YGeS (P4/nmm) was studied in r²SCAN, where its density equals 5.12 g/cm³, its energy above competing phases equals 66 meV/atom, its cohesive energy equals 5.17 eV/atom and its states at Fermi level equals 0.30 per eV per atom. AcPt₂ (P6/mmm) was studied in PBE, where its volume equals 24.9 Å³ per atom. Within r²SCAN+rVV10, K₃Au₃Bi₂ (R3̄m) is found to have a density of 7.78 g/cm³ and a cohesive energy of 2.82 eV/atom. Within r²SCAN+rVV10, the (105) surface of Zr3Hg2H4 (I4/mmm) is found to have a surface energy of 1.35 J/m².